{"formula": "Sr2LaIrO6", "sg": "C2/m", "xc": "r²SCAN shifted to the HSE06 gap", "589 nm refractive index for polarization 19° off the c-axis": 2.40, "index of refraction for b-polarized light (589 nm)": 2.46, "real part of the refractive index at 589 nm with the electric field 53° off the a axis": 2.69}
{"formula": "6H-SiC(000-1) with a Hf2Ga overlayer", "xc": "r2SCAN", "areal energy density of the interface [J m-2]": 0.79}
{"formula": "KNaCdSiS2Se2", "sg": "P1", "xc": "PBEsol", "total (electronic + ionic) dielectric constant": 12.4}
{"formula": "CsSn", "sg": "I4_1/acd", "xc": "r2SCAN", "EFG tensor eigenvalue Vzz for Sn [×10²¹ V/m²]": -3.92, "(Vxx − Vyy)/Vzz at the Sn site": 0.56}
{"formula": "BaPdInAl2", "sg": "I4mm", "xc": "r²SCAN+SOC", "N(E) within ~0.2 eV of EF [states/eV per atom]": 0.466}
{"formula": "YCuOTe", "sg": "P4/nmm", "xc": "r2SCAN", "band center of the strongest IR absorption [cm⁻¹]": 349, "intensity of the strongest IR band [km/mol]": 1493, "ΣI_IR [km/mol]": 2835, "maximum polar-mode LO frequency ωLO [cm⁻¹]": 547}
{"formula": "Na3FeS3", "sg": "P2_1/c", "xc": "r2SCAN", "maximum spin moment within an atomic sphere [μ_B]": 3.45, "energy of the lowest competing magnetic order relative to the lowest altermagnetic order [meV per magnetic atom]": -177}
{"formula": "FrGeAt3", "sg": "R3m", "xc": "r²SCAN+rVV10", "number of electrons in occupied 4s states per Ge atom": 1.9, "mean energy of the filled germanium 4s states measured from the valence band edge [eV]": -7.55, "number of electrons in occupied 4p states per Ge atom": 2.1, "mean energy of the filled germanium 4p states measured from the valence band edge [eV]": -3.69, "number of electrons in occupied 6p states per At atom": 5.3, "mean energy of the filled astatine 6p states measured from the valence band edge [eV]": -2.23}
{"formula": "La2NiBi", "sg": "Pnma", "xc": "r²SCAN+rVV10", "compression modulus [GPa]": 53}
{"formula": "Fe6NiPt", "sg": "Cmmm", "xc": "r2SCAN", "shear modulus G [GPa]": 72.9, "modulus of elasticity [GPa]": 194, "Poisson coefficient": 0.33, "mass density [g cm⁻³]": 9.91, "B [GPa]": 191, "universal anisotropy index A^U": 1.7}
{"formula": "AuInS", "sg": "P2_1/c", "case": "In antisite on the Au site", "xc": "r²SCAN with HSE06 band edges", "ZPL position for hole capture by a center of charge +1 [eV]": 0.93, "lattice relaxation energy for hole capture by the +1 charge state [eV]": 0.24, "mean phonon energy ħω for hole capture at q = +1 [meV]": 16, "lower-bound estimate of the Huang–Rhys parameter S for hole trapping in charge state +1": 15.3, "ΔEb (classical, nonradiative hole capture, q = +1) [eV]": 0.49, "emission peak energy for radiative hole capture in charge state +1 [eV]": 0.69}
{"formula": "GaZrSbO6", "sg": "P4_2nm", "xc": "r2SCAN", "splitting of the top two valence bands [eV]": 0.31}
{"formula": "orthorhombic TiGe2(111)/orthorhombic K2Se3(110) junction", "xc": "r²SCAN+rVV10", "shortest film–substrate distance [Å]": 2.35, "dipole-induced potential shift at the interface [eV]": 0.51}
{"formula": "C10H12Cu2N10O2", "sg": "P2_1/c", "xc": "r²SCAN+rVV10", "EFG tensor eigenvalue Vzz for Cu [×10²¹ V/m²]": -10.7, "(Vxx − Vyy)/Vzz at the Cu site": 0.49, "magnitude of e²qQ/h at the Cu site [MHz]": 56.9, "position of the highest-frequency peak in the copper NQR spectrum [MHz]": 29.6, "EFG tensor eigenvalue Vzz for O [×10²¹ V/m²]": 10.8, "(Vxx − Vyy)/Vzz at the O site": 0.47}
{"formula": "LaCu3Cr4O12", "sg": "Im-3", "xc": "r²SCAN+U with independent particles and r²SCAN+U's gap, at long wavelengths", "long-wavelength birefringence in the independent-particle approximation": 0.000, "static refractive index in the independent-particle approximation": 3.77}
{"formula": "TiWS2Se2", "sg": "P-3m1", "case": "(0001) plane strained biaxially by +0.5%", "xc": "r²SCAN+D3(BJ)", "theoretical VBM–CBM gap [eV]": 0.00}
{"formula": "Ag2Zn2TeO6", "sg": "C2/m", "case": "pressurized to 16 GPa", "xc": "MACE-MPA-0+D3(BJ) (machine-learned potential)", "lowest zone-center optical phonon frequency (negative if imaginary) [cm⁻¹]": 49.89}
{"formula": "MgAl2O4", "sg": "P3m1", "xc": "r2SCAN", "density-of-states mass of conduction electrons [m₀]": 0.42, "effective conduction band density of states (300 K) [per cm³]": 6.7e+18, "splitting between the lowest and second-lowest conduction bands [eV]": 1.07, "effective mass (holes) [m₀]": 6.8, "hole density-of-states effective mass [m₀]": 15, "effective valence band density of states (300 K) [per cm³]": 1.4e+21}
{"formula": "CdZnTe2(001) with a TiNi overlayer", "xc": "r2SCAN", "areal energy density of the interface [J m-2]": 1.08}
{"formula": "Tb2SiCl2", "sg": "P-3m1", "case": "P at the Si position, Δμ at the growth limit of lowest defect ΔHf", "xc": "r²SCAN+rVV10 with HSE06 band edges", "remark": "Its formation energy is below zero at every Fermi level, so either the crystal takes up this defect in bulk, or a competing phase that would limit it isn't listed", "defect formation energy E^f for a mid-gap Fermi level [eV]": -0.27}
{"formula": "HfRh6Al5", "sg": "Cmmm", "xc": "r2SCAN", "product of resistivity and electron mean free path along the least favourable axis [×10⁻¹⁶ Ω m²]": 32.8}
{"formula": "AgPb2Br5", "sg": "C2/c", "xc": "r²SCAN+rVV10", "effective hole mass along the crystallographic c axis [m₀]": 0.63, "hole effective mass along b [m₀]": 0.74}
{"formula": "Sr2ScNbO6", "sg": "C2/m", "xc": "r2SCAN", "remark": "has imaginary modes", "most negative vibrational frequency of the lattice [cm⁻¹]": -54, "phonon cutoff frequency [cm⁻¹]": 821}
{"formula": "YAuIn3", "sg": "I4mm", "xc": "r2SCAN", "avg. Bader charge (Y) [e]": 1.73, "avg. Bader charge (Au) [e]": -1.49, "avg. Bader charge (In) [e]": -0.08}